AgCd2GaS4 (Pmn2_1), neutral missing S atom, site 2a at 0 0.82 0.16, S-rich | r²SCAN | defect formation energy 2.62 eV
Ca2NCl (P6_3/mmc), neutral missing Cl atom, 32-atom cell, from the pure elements | GGA-PBEsol | defect formation energy 4.54 eV
Zr2NiAl8 (P4/mmm), neutral Zr self-interstitial, 44-atom cell, from the pure elements | GGA-PBEsol | defect formation energy -0.05 eV
ordered PtS0.5Se1.5, neutral missing S atom (site 1 of 2) in a sheet, 36-atom cell, from the pure elements | TM (remark: doubtful: it includes the strain energy of another functional's geometry) | defect formation energy 2.17 eV
Ta8Pt (I4/mmm), neutral Pt-on-Ta antisite (8-fold site), 27-atom cell, Ta-rich | rev-vdW-DF2 (remark: doubtful: it includes the strain energy of another functional's geometry) | defect formation energy 1.21 eV
MgPd7Te2 (I4/mmm), neutral Pd self-interstitial, 30-atom cell, from the pure elements | r²SCAN | defect formation energy 0.15 eV
In5GaP4Sb2 (C222), neutral missing In atom (site 3 of 3), 24-atom cell, from the pure elements | optB88-vdW (remark: doubtful: it includes the strain energy of another functional's geometry) | defect formation energy 2.69 eV
ordered Sr4.5Ca0.5Si3 (C2/m), neutral missing Sr atom (site 2 of 3), 32-atom cell, from the pure elements | GGA-PBEsol | defect formation energy 2.23 eV
V2ZnN (P6_3/mmc), neutral missing Zn atom, Zn-rich | r²SCAN | defect formation energy 2.36 eV
TlAsSe3 (P2_1), neutral missing Se atom (site 2 of 3), 40-atom cell, from the pure elements | r²SCAN | defect formation energy 0.43 eV
Cu2UO2(PO4)2 (C2/m), neutral U vacancy, U-rich | r²SCAN | defect formation energy 18.24 eV
YSc2N3 (P-3m1), neutral Y vacancy, 24-atom cell, from the pure elements | PET-MAD-S 1.6 (machine-learned potential) | defect formation energy 8.23 eV